Simulation summary

| crystal | space group | functional | remark | result |
|---|---|---|---|---|
| Ta4AlC2As | P-6m2 | HSE | - | cell volume (8 atoms) 113.6 Å³ |
| In2GaN3 | P3m1 | PET-OMAD-S (machine-learned potential) | - | cell volume V 84.84 Å³; number of formula units Z 1 |
| LiRu2P | Cmcm | MACE-MPA-0 (machine-learned potential) | doubtful: it relaxed to a cell whose proportions differ from the given one's by over 8% | cell volume V (Z = 4) 206.5 Å³ |
| YBiV2O8 | I-4m2 | LDA | - | volume of the conventional unit cell 319.3 Å³; number of atoms in the cell 24; volume per atom 13.30 Å³ |
| Tb3ZrAs4 | Cmmm | PET-OMat-S (machine-learned potential) | - | unit cell volume 378.4 Å³; number of atoms in the cell 16 |
| La2Ge2Te | R-3m | HSE | - | cell volume (hexagonal axes, 15 atoms) 419.0 Å³ |
| ScTaCrB6 | Pmma | GGA-PBE | - | unit cell volume 163.6 Å³; number of formula units Z 2 |
| PdNiSi2 | Pmn21 | MACE-MPA-0 (machine-learned potential) | - | volume of the unit cell 107.9 Å³; number of formula units Z 2 |
| Co3Al2Se6 | R3 | HSE | - | cell volume V (hexagonal axes, 33 atoms) 799.2 Å³ |
| KFeCl3 | Pnma | r²SCAN+U | - | conventional cell volume 478.4 Å³; number of formula units Z 4 |
| CoNiSi4 | P4/mmm | GGA-PBEsol | - | unit cell volume (Z = 1) 75.87 Å³ |
| CaFe2B2O6 | I4/mcm | PBE+U | - | volume of the unit cell 550.9 Å³; number of atoms in the cell 44 |
| InBr (indium monobromide) | Fm-3m | optB88-vdW | - | unit cell volume 294.7 Å³; number of formula units Z 4; volume per atom 36.83 Å³ |
| In4B2N4AsP | Cm | PET-OMat-S (machine-learned potential) | - | unit cell volume 357.2 Å³; number of formula units Z 2 |
| NaCl-type barium monoselenide | - | PET-OMAD-S (machine-learned potential) | - | volume of the unit cell (Z = 4) 282.5 Å³; volume per atom 35.31 Å³ |
| Y3LuS3O4 | Amm2 | MACE-MPA-0 (machine-learned potential) | - | unit cell volume (Z = 2) 377.0 Å³; volume per atom 17.13 Å³ |